Task: estimate the PBEsol result for antiperovskite Sc3BPb.
Answer: unit cell volume (5 atoms) 99.34 Å³

Q: What does PBEsol give for YSc4N5 (Immm)?
A: The volume of the conventional unit cell is 236.6 Å³ and the number of formula units Z is 2.

Q: What does r2SCAN give for C15 TaBe2?
A: The volume of the unit cell is 275.8 Å³ and the number of formula units Z is 8.

Q: What does PBEsol give for ZrAg2Si2 (Fmmm) (remark: doubtful: it relaxed to a cell whose proportions differ from the given one's by over 8%)?
A: The cell volume V (20 atoms) is 332.1 Å³ and the volume per atom is 16.61 Å³.

Task: estimate the r2SCAN+rVV10 result for C15H12BrNO2S (P-1).
Answer: conventional cell volume 670.7 Å³ and number of formula units Z 2

Task: estimate the MS1 result for PdPtGe (F-43m).
Answer: unit-cell volume 193.3 Å³ and number of atoms in the cell 12

Task: estimate the MS0 result for Ba3MgAg2 (P4/mmm).
Answer: cell volume (6 atoms) 218.7 Å³

Task: estimate the PBE result for monoclinic nickel diphosphide.
Answer: volume of the unit cell 178.9 Å³ and number of formula units Z 4

Task: estimate the PBEsol result for Ti2Ta3Nb3C4 (P3m1).
Answer: unit cell volume 161.4 Å³, number of formula units Z 1 and volume per atom 13.45 Å³

Task: estimate the PBEsol result for Ta2MoGa (P4/mmm).
Answer: volume of the conventional unit cell 64.91 Å³ and number of atoms in the cell 4

Q: What does SOGGA give for indium monoantimonide (InSb) (P42/mnm)?
A: The unit cell volume (8 atoms) is 290.3 Å³ and the volume per atom is 36.28 Å³.

Task: estimate the r2SCAN result for PdInSn (F-43m).
Answer: unit cell volume (Z = 4) 265.7 Å³

Task: estimate the r2SCAN+rVV10 result for Fr2SnCl4 (I4/mmm).
Answer: conventional cell volume (14 atoms) 531.2 Å³ and volume per atom 37.94 Å³

Q: What does r2SCAN give for HfTaGeO6 (Imm2)?
A: The cell volume V is 184.1 Å³ and the number of formula units Z is 2.

Q: What does PET-OMat-S (machine-learned potential) give for Ni9In2Sb (P-3m1)?
A: The cell volume V (Z = 1) is 155.2 Å³ and the volume per atom is 12.93 Å³.

Task: estimate the r2SCAN+rVV10 result for trisodium arsenide (Na3As) (Fm-3m).
Answer: conventional cell volume (Z = 4) 349.6 Å³